SnP2O7 in P-1, triclinic (at T = 600 K) was studied in r2SCAN, where its cubic forces at classical thermal displacements percent of harmonic equals 18, its four phonon percent of heat carrying phonons scattering equals 39 and its tunnelling percent of conductivity equals 31.
Within r2SCAN, ZnAl2SiO6 in C2/c, monoclinic (at T = 300 K) is found to have a cubic forces at classical thermal displacements percent of harmonic of 14, a four phonon percent of heat carrying phonons scattering of 30 and a tunnelling percent of conductivity of 9.
Within r2SCAN, SrFe2OS2 in Pmmn (at 300 K) is found to have a cubic forces at classical thermal displacements percent of harmonic of 23, a four phonon percent of heat carrying phonons scattering of 8 and a tunnelling percent of conductivity of 3.
ZnIrTaO6 in P42nm, tetragonal (at T = 600 K) was studied in r2SCAN, where its cubic forces at classical thermal displacements percent of harmonic equals 21, its four phonon percent of heat carrying phonons scattering equals 13 and its tunnelling percent of conductivity equals 23.
Within r2SCAN+U, NiVO4 in C2/m, monoclinic (at T = 600 K) is found to have a cubic forces at classical thermal displacements percent of harmonic of 21, a four phonon percent of heat carrying phonons scattering of 14 and a tunnelling percent of conductivity of 14.
Within r2SCAN, CaIn2S4 in Cccm, orthorhombic (at T = 300 K) is found to have a cubic forces at classical thermal displacements percent of harmonic of 18, a four phonon percent of heat carrying phonons scattering of 11 and a tunnelling percent of conductivity of 13.
AgCr2Se4 in Fd-3m, cubic (at T = 300 K) was studied in r2SCAN, where its cubic forces at classical thermal displacements percent of harmonic equals 20, its four phonon percent of heat carrying phonons scattering equals 10 and its tunnelling percent of conductivity equals 4.
Ca2RhHfO6 in P21/c, monoclinic (at T = 600 K) was studied in r2SCAN, where its cubic forces at classical thermal displacements percent of harmonic equals 22, its four phonon percent of heat carrying phonons scattering equals 13 and its tunnelling percent of conductivity equals 20.
Within r2SCAN+U, Sr2FePdO6 in R-3 (at 300 K) (remark: These force constants put the top of the spectrum at 605 cm⁻¹, where frozen waves give 657, so the fit is doubtful) is found to have a cubic forces at classical thermal displacements percent of harmonic of 20, a four phonon percent of heat carrying phonons scattering of 21 and a tunnelling percent of conductivity of 35.
Within r2SCAN+rVV10, Sn2SeS3 in Cm (at 300 K) is found to have a cubic forces at classical thermal displacements percent of harmonic of 16, a four phonon percent of heat carrying phonons scattering of 4 and a tunnelling percent of conductivity of 1.
RhNbO4 in P2/c, monoclinic (at T = 300 K) was studied in r2SCAN, where its cubic forces at classical thermal displacements percent of harmonic equals 14, its four phonon percent of heat carrying phonons scattering equals 5 and its tunnelling percent of conductivity equals 3.
Within r2SCAN, Ca2LaTaO6 in Pc (at 300 K) is found to have a cubic forces at classical thermal displacements percent of harmonic of 15, a four phonon percent of heat carrying phonons scattering of 21 and a tunnelling percent of conductivity of 32.